Simulation summary

Calculations on AuRhCu2 (space group P4/mmm) with HSE (remark: doubtful: it relaxed to a cell whose proportions differ from the given one's by over 8%) yield a formation energy of 0.04 eV per atom.